First-principles data

Within DFT-PBEsol, triclinic Sn2Ag4S2Te3Se (P1, No. 1) is found to have a unit cell volume of 338.3 Å³ and a number of formula units Z of 1.